First-principles data

r2SCAN+rVV10 gives monoclinic BaPt₂SnBi (P2₁/m) a bare conduction-electron plasma energy Ep of 4.28 eV, a minimum unscreened plasma energy over polarizations of 3.44 eV, a lowest plasmon energy ħω_pl of 11.61 eV, a plasmonic figure of merit −ε′/ε″ at 633 nm of 0.39, an absorptance averaged over the solar spectrum in the opaque limit of 44 % and a visible transmittance T_vis at a film thickness of 10 nm of 38 %.
DFT (r2SCAN) gives orthorhombic Sc₂Ni₃Si₅ (Cmc2₁) a bare conduction-electron plasma energy Ep of 1.98 eV, a minimum unscreened plasma energy over polarizations of 0.85 eV, a lowest plasmon energy ħω_pl of 18.55 eV, an absorptance averaged over the solar spectrum in the opaque limit of 46 %, a visible transmittance T_vis at a film thickness of 10 nm of 17 % and a bandwidth of hyperbolic dispersion of 0.00 eV.
DFT (r2SCAN) predicts that La3Ag5Zn6 (Immm) has a bare conduction-electron plasma energy Ep of 3.56 eV, a minimum unscreened plasma energy over polarizations of 3.07 eV, a lowest plasmon energy ħω_pl of 11.21 eV, a plasmonic figure of merit −ε′/ε″ at 633 nm of 0.70, an absorptance averaged over the solar spectrum in the opaque limit of 32 % and a visible transmittance T_vis at a film thickness of 10 nm of 29 %.
DFT (r2SCAN) predicts that hexagonal Hf₃Pd₂AuAl₃ (P6̄2m) has a bare conduction-electron plasma energy Ep of 2.94 eV, a minimum unscreened plasma energy over polarizations of 2.03 eV, a lowest plasmon energy ħω_pl of 15.96 eV, an absorptance averaged over the solar spectrum in the opaque limit of 42 %, a visible transmittance T_vis at a film thickness of 10 nm of 22 % and a bandwidth of hyperbolic dispersion of 0.00 eV.
DFT (r2SCAN) predicts that cubic Mo₃PtN (Pm3̄m) has a bare conduction-electron plasma energy Ep of 5.70 eV, a lowest plasmon energy ħω_pl of 11.77 eV, a plasmonic figure of merit −ε′/ε″ at 633 nm of 0.04, an absorptance averaged over the solar spectrum in the opaque limit of 32 %, a visible transmittance T_vis at a film thickness of 10 nm of 16 % and an average interband contribution to Im(ε) in the 800–2500 nm range of 52.
DFT (r2SCAN) predicts that BaZn2 (C2/m) has a bare conduction-electron plasma energy Ep of 2.40 eV, a minimum unscreened plasma energy over polarizations of 1.52 eV, a lowest plasmon energy ħω_pl of 9.36 eV, a plasmonic figure of merit −ε′/ε″ at 633 nm of 0.22, an absorptance averaged over the solar spectrum in the opaque limit of 41 % and a visible transmittance T_vis at a film thickness of 10 nm of 32 %.
DFT (r2SCAN) predicts that orthorhombic Sr₅Rh₁₄B₁₀ (Fmmm) has a bare conduction-electron plasma energy Ep of 2.47 eV, a minimum unscreened plasma energy over polarizations of 2.18 eV, a lowest plasmon energy ħω_pl of 13.22 eV, an absorptance averaged over the solar spectrum in the opaque limit of 49 %, a visible transmittance T_vis at a film thickness of 10 nm of 30 % and a bandwidth of hyperbolic dispersion of 0.00 eV.
DFT (r2SCAN) gives tetragonal LaYIn₆ (P4/mmm) a bare conduction-electron plasma energy Ep of 5.78 eV, a lowest plasmon energy ħω_pl of 12.03 eV, a plasmonic figure of merit −ε′/ε″ at 633 nm of 0.73, an absorptance averaged over the solar spectrum in the opaque limit of 29 %, a visible transmittance T_vis at a film thickness of 10 nm of 19 % and a bandwidth of hyperbolic dispersion of 0.00 eV.
DFT (r2SCAN) predicts that Zr3NiPt2Zn2Al (Amm2) has a bare conduction-electron plasma energy Ep of 3.44 eV, a minimum unscreened plasma energy over polarizations of 1.93 eV, a lowest plasmon energy ħω_pl of 14.66 eV, a plasmonic figure of merit −ε′/ε″ at 633 nm of 0.04, an absorptance averaged over the solar spectrum in the opaque limit of 42 % and a visible transmittance T_vis at a film thickness of 10 nm of 19 %.
DFT (r2SCAN) predicts that Ca3Zn4Sn2 (C2/m) has a bare conduction-electron plasma energy Ep of 3.51 eV, a minimum unscreened plasma energy over polarizations of 2.72 eV, a lowest plasmon energy ħω_pl of 12.44 eV, a plasmonic figure of merit −ε′/ε″ at 633 nm of 0.22, an absorptance averaged over the solar spectrum in the opaque limit of 41 % and a visible transmittance T_vis at a film thickness of 10 nm of 23 %.
DFT (r2SCAN) gives rhombohedral LaPt₂Cu (R3̄m) a bare conduction-electron plasma energy Ep of 4.81 eV, a minimum unscreened plasma energy over polarizations of 3.61 eV, a lowest plasmon energy ħω_pl of 11.24 eV, an absorptance averaged over the solar spectrum in the opaque limit of 43 %, a visible transmittance T_vis at a film thickness of 10 nm of 24 % and a bandwidth of hyperbolic dispersion of 0.00 eV.
r2SCAN+rVV10 predicts that monoclinic RhPtBi₄ (P2₁/c) has a bare conduction-electron plasma energy Ep of 3.32 eV, a minimum unscreened plasma energy over polarizations of 3.19 eV, a lowest plasmon energy ħω_pl of 14.83 eV, a plasmonic figure of merit −ε′/ε″ at 633 nm of 0.07, an absorptance averaged over the solar spectrum in the opaque limit of 37 % and a visible transmittance T_vis at a film thickness of 10 nm of 13 %.
DFT (r2SCAN) gives rhombohedral ScHf₂Zr (R3m) a bare conduction-electron plasma energy Ep of 3.63 eV, a minimum unscreened plasma energy over polarizations of 2.98 eV, a lowest plasmon energy ħω_pl of 15.84 eV, a plasmonic figure of merit −ε′/ε″ at 633 nm of 0.10, an absorptance averaged over the solar spectrum in the opaque limit of 40 % and a visible transmittance T_vis at a film thickness of 10 nm of 25 %.
DFT (r2SCAN) gives orthorhombic Ir₂CuAl₈ (Immm) a bare conduction-electron plasma energy Ep of 3.42 eV, a minimum unscreened plasma energy over polarizations of 2.64 eV, a lowest plasmon energy ħω_pl of 18.77 eV, an absorptance averaged over the solar spectrum in the opaque limit of 43 %, a visible transmittance T_vis at a film thickness of 10 nm of 17 % and a bandwidth of hyperbolic dispersion of 0.00 eV.
DFT (r2SCAN) gives tetragonal MoPt₂Au (P4/mmm) a bare conduction-electron plasma energy Ep of 6.24 eV, a minimum unscreened plasma energy over polarizations of 5.36 eV, a lowest plasmon energy ħω_pl of 11.91 eV, a plasmonic figure of merit −ε′/ε″ at 633 nm of 0.04, an absorptance averaged over the solar spectrum in the opaque limit of 33 % and a visible transmittance T_vis at a film thickness of 10 nm of 13 %.
DFT (r2SCAN) gives hexagonal Ca₂MgIr₃ (P6₃/mmc) a bare conduction-electron plasma energy Ep of 3.22 eV, a minimum unscreened plasma energy over polarizations of 1.54 eV, a lowest plasmon energy ħω_pl of 11.83 eV, a plasmonic figure of merit −ε′/ε″ at 633 nm of 0.34 and an absorptance averaged over the solar spectrum in the opaque limit of 41 %.
DFT (r2SCAN) predicts that RbLi4Ag3F12 (Im-3) has a bare conduction-electron plasma energy Ep of 0.14 eV, a lowest plasmon energy ħω_pl of 4.31 eV, an interband transition threshold of 3.06 eV, a transparency window width above the plasmon energy of 0.00 eV, an absorptance averaged over the solar spectrum in the opaque limit of 89 % and a visible transmittance T_vis at a film thickness of 10 nm of 94 %.
DFT (r2SCAN) gives PdCuZnAl (P4mm) a bare conduction-electron plasma energy Ep of 8.07 eV, a minimum unscreened plasma energy over polarizations of 7.91 eV, a lowest plasmon energy ħω_pl of 15.74 eV, a plasmonic figure of merit −ε′/ε″ at 633 nm of 2.0, an absorptance averaged over the solar spectrum in the opaque limit of 25 % and a visible transmittance T_vis at a film thickness of 10 nm of 48 %.
DFT (r2SCAN) predicts that orthorhombic Zr₂Rh (Cmcm) has a bare conduction-electron plasma energy Ep of 4.12 eV, a minimum unscreened plasma energy over polarizations of 2.64 eV, a lowest plasmon energy ħω_pl of 12.15 eV, a plasmonic figure of merit −ε′/ε″ at 633 nm of 0.31, an absorptance averaged over the solar spectrum in the opaque limit of 37 % and a visible transmittance T_vis at a film thickness of 10 nm of 21 %.
DFT (r2SCAN) predicts that orthorhombic Fe₃Co₃Ge₂ (Pmmm) has a bare conduction-electron plasma energy Ep of 4.37 eV, a minimum unscreened plasma energy over polarizations of 3.94 eV, a lowest plasmon energy ħω_pl of 19.88 eV, a plasmonic figure of merit −ε′/ε″ at 633 nm of 0.05, an absorptance averaged over the solar spectrum in the opaque limit of 42 % and a visible transmittance T_vis at a film thickness of 10 nm of 21 %.
DFT (r2SCAN) gives tetragonal BaPd₂InAl (P4/nmm) a bare conduction-electron plasma energy Ep of 4.76 eV, a minimum unscreened plasma energy over polarizations of 3.25 eV, a lowest plasmon energy ħω_pl of 10.67 eV, a plasmonic figure of merit −ε′/ε″ at 633 nm of 1.0, an absorptance averaged over the solar spectrum in the opaque limit of 31 % and a visible transmittance T_vis at a film thickness of 10 nm of 41 %.
DFT (r2SCAN) predicts that LaRu2GeAs (I4mm) has a bare conduction-electron plasma energy Ep of 3.91 eV, a minimum unscreened plasma energy over polarizations of 3.07 eV, a lowest plasmon energy ħω_pl of 15.55 eV, an absorptance averaged over the solar spectrum in the opaque limit of 52 %, a visible transmittance T_vis at a film thickness of 10 nm of 27 % and a bandwidth of hyperbolic dispersion of 0.00 eV.
DFT (r2SCAN) gives tetragonal Hf₄CuAu (P4/mmm) a bare conduction-electron plasma energy Ep of 3.29 eV, a minimum unscreened plasma energy over polarizations of 2.48 eV, a lowest plasmon energy ħω_pl of 15.50 eV, an absorptance averaged over the solar spectrum in the opaque limit of 44 %, a visible transmittance T_vis at a film thickness of 10 nm of 22 % and a bandwidth of hyperbolic dispersion of 0.00 eV.
DFT (r2SCAN) gives LaCu4P3 (P4/nmm) a bare conduction-electron plasma energy Ep of 3.05 eV, a minimum unscreened plasma energy over polarizations of 2.64 eV, a lowest plasmon energy ħω_pl of 16.36 eV, an absorptance averaged over the solar spectrum in the opaque limit of 53 %, a visible transmittance T_vis at a film thickness of 10 nm of 20 % and a bandwidth of hyperbolic dispersion of 0.00 eV.
DFT (r2SCAN) gives Mg2Ir2Ge3 (C2/m) a bare conduction-electron plasma energy Ep of 4.72 eV, a minimum unscreened plasma energy over polarizations of 3.73 eV, a lowest plasmon energy ħω_pl of 18.93 eV, an absorptance averaged over the solar spectrum in the opaque limit of 48 %, a visible transmittance T_vis at a film thickness of 10 nm of 33 % and a bandwidth of hyperbolic dispersion of 0.00 eV.
DFT (r2SCAN) predicts that orthorhombic CaPd₆Sn₆ (Immm) has a bare conduction-electron plasma energy Ep of 3.52 eV, a minimum unscreened plasma energy over polarizations of 2.52 eV, a lowest plasmon energy ħω_pl of 14.20 eV, a plasmonic figure of merit −ε′/ε″ at 633 nm of 0.09, an absorptance averaged over the solar spectrum in the opaque limit of 40 % and a visible transmittance T_vis at a film thickness of 10 nm of 22 %.
DFT (r2SCAN) gives cubic TiTaZn₄ (F4̄3m) a bare conduction-electron plasma energy Ep of 2.52 eV, a lowest plasmon energy ħω_pl of 15.62 eV, a plasmonic figure of merit −ε′/ε″ at 633 nm of 0.03, an absorptance averaged over the solar spectrum in the opaque limit of 42 %, a visible transmittance T_vis at a film thickness of 10 nm of 25 % and an average interband contribution to Im(ε) in the 800–2500 nm range of 44.
DFT (r2SCAN) gives trigonal Zr₂CuZn₆ (P3̄m1) a bare conduction-electron plasma energy Ep of 4.43 eV, a lowest plasmon energy ħω_pl of 14.10 eV, a plasmonic figure of merit −ε′/ε″ at 633 nm of 0.32, an absorptance averaged over the solar spectrum in the opaque limit of 38 %, a visible transmittance T_vis at a film thickness of 10 nm of 31 % and a bandwidth of hyperbolic dispersion of 0.00 eV.
DFT (r2SCAN) predicts that La2Os2Ge2C (C2/m) has a bare conduction-electron plasma energy Ep of 2.48 eV, a minimum unscreened plasma energy over polarizations of 1.97 eV, a lowest plasmon energy ħω_pl of 14.92 eV, an absorptance averaged over the solar spectrum in the opaque limit of 54 %, a visible transmittance T_vis at a film thickness of 10 nm of 29 % and a bandwidth of hyperbolic dispersion of 0.00 eV.
DFT (r2SCAN) gives tetragonal Fe₅Ni₄ (I4/mmm) a bare conduction-electron plasma energy Ep of 6.51 eV, a minimum unscreened plasma energy over polarizations of 6.23 eV, a lowest plasmon energy ħω_pl of 12.34 eV, a plasmonic figure of merit −ε′/ε″ at 633 nm of 0.36, an absorptance averaged over the solar spectrum in the opaque limit of 32 % and a visible transmittance T_vis at a film thickness of 10 nm of 21 %.
DFT (r2SCAN) predicts that tetragonal LaPdCuP₂ (I4̄m2) has a bare conduction-electron plasma energy Ep of 3.34 eV, a lowest plasmon energy ħω_pl of 15.69 eV, an absorptance averaged over the solar spectrum in the opaque limit of 52 %, a visible transmittance T_vis at a film thickness of 10 nm of 27 %, a bandwidth of hyperbolic dispersion of 0.00 eV and an average interband contribution to Im(ε) in the 800–2500 nm range of 20.
DFT (r2SCAN) gives tetragonal Mo₂Ni (I4/mmm) a bare conduction-electron plasma energy Ep of 6.64 eV, a minimum unscreened plasma energy over polarizations of 4.85 eV, a lowest plasmon energy ħω_pl of 10.82 eV, a plasmonic figure of merit −ε′/ε″ at 633 nm of 0.16, an absorptance averaged over the solar spectrum in the opaque limit of 32 % and a visible transmittance T_vis at a film thickness of 10 nm of 13 %.